Computed values

Ni1 Pt1 Sr1 (space group P6₃/mmc) | r2SCAN | C_abs/V of a small sphere in water (400–700 nm): 12 μm²/μm³ | C_abs/V of a small sphere in water (700–1350 nm): 4.2 μm²/μm³
Cu5 Mo1 (space group P4/mmm) | r2SCAN | C_abs/V of a small sphere in water (400–700 nm): 16 μm²/μm³ | C_abs/V of a small sphere in water (700–1350 nm): 3.5 μm²/μm³
Ru3 Sc5 (space group P6₃/mcm) | r2SCAN | C_abs/V of a small sphere in water (400–700 nm): 11 μm²/μm³ | C_abs/V of a small sphere in water (700–1350 nm): 4.1 μm²/μm³
Co2 Si2 Th1 (space group I4/mmm) | r2SCAN | C_abs/V of a small sphere in water (400–700 nm): 14 μm²/μm³ | C_abs/V of a small sphere in water (700–1350 nm): 8.7 μm²/μm³
Ge2 Pd5 (space group C2/c) | r2SCAN | C_abs/V of a small sphere in water (400–700 nm): 17 μm²/μm³ | C_abs/V of a small sphere in water (700–1350 nm): 5.2 μm²/μm³
HgSe (space group P63/m) | r2SCAN+rVV10 | C_abs/V of a small sphere in water (400–700 nm): 7.7 μm²/μm³ | C_abs/V of a small sphere in water (700–1350 nm): 2.5 μm²/μm³
LiPdAl2 (space group Fm-3m) | r2SCAN | C_abs/V of a small sphere in water (400–700 nm): 21 μm²/μm³ | C_abs/V of a small sphere in water (700–1350 nm): 5.4 μm²/μm³
Ir3 La2 Rh1 Si4 (space group P4̄m2) | r2SCAN | C_abs/V of a small sphere in water (400–700 nm): 15 μm²/μm³ | C_abs/V of a small sphere in water (700–1350 nm): 7.0 μm²/μm³